{"formula": "iridium platinum silicide Ir3PtSi4", "sg": "P4/mmm", "xc": "PET-OMAD-S (machine-learned potential)", "formation energy per atom [eV per atom]": -0.4}
{"formula": "barium gold zinc antimonide Ba3Au2Zn2Sb4", "sg": "P-3m1", "xc": "r²SCAN+rVV10", "avg. Bader charge (Ba) [e]": 1.33, "avg. Bader charge (Au) [e]": -0.83, "avg. Bader charge (Zn) [e]": 0.34, "avg. Bader charge (Sb) [e]": -0.75}
{"formula": "calcium plutonium nitride Ca2PuN2", "sg": "R-3m", "xc": "r²SCAN+rVV10", "computed energy gap [eV]": 0.0}
{"formula": "La8Ir3Te4S", "sg": "R-3m", "xc": "r²SCAN+rVV10", "computed fundamental gap including spin–orbit effects [eV]": 0.00}
{"formula": "V2Co9Ga intermetallic", "sg": "P4/mmm", "xc": "DFT-r2SCAN", "bare Drude plasma energy [eV]": 3.33, "smallest eigenvalue of the unscreened plasma frequency tensor [eV]": 2.09, "lowest-energy plasmon [eV]": 13.82, "negative of the ratio of the real to the imaginary part of the permittivity at 633 nm": 0.27, "solar energy absorption of an opaque layer [%]": 33, "VLT (10 nm film) [%]": 12}
{"formula": "barium cerate", "sg": "R-3", "expt.": "BaCeO3 (perovskite, Pnma): formation enthalpy = -1688.6 kJ/mol (powder, 298 K, solution calorimetry)", "xc": "DFT-r2SCAN", "formation energy per atom [eV per atom]": -3.4}
{"formula": "Ti2TaAl3 intermetallic", "sg": "P2/m", "xc": "DFT-HSE06", "cell volume per atom [Å³/atom]": 16}
{"formula": "La2Rh3Au4 intermetallic", "sg": "Fmmm", "xc": "DFT-r2SCAN", "density of states at the Fermi energy including spin-orbit interaction [per eV per atom]": 0.59}
{"formula": "Re2Co2Pd2GaAl", "sg": "P-4m2", "xc": "DFT-HSE06", "density of states N(E) averaged over approximately EF ± 0.2 eV [states/eV per atom]": 0.405, "spin polarization ratio near the Fermi energy [%]": 12.68, "highest spin moment of any atom [Bohr magnetons]": 1.909}
{"formula": "strontium yttrium oxide", "sg": "Fd-3m", "case": "substitutional Tb impurity at the Y site, at the chemical potential limit most favorable to the defect", "xc": "r²SCAN with HSE06 band edges", "ΔHf (EF = E_VBM + Eg/2) [eV]": 0.08}
{"formula": "CrV3(PO4)6", "sg": "R3", "xc": "r²SCAN+U", "distance to the convex hull [meV/atom]": 36, "density [g/cm3]": 3.01}
{"formula": "ZrCu6Zn6", "sg": "Immm", "xc": "DFT-r2SCAN", "Zr 4d partial density of states at the Fermi level per eV per Zr atom": 1.88, "Cu 3d partial density of states at the Fermi level per eV per Cu atom": 0.12, "Zn 3d partial density of states at the Fermi level per eV per Zn atom": 0.010}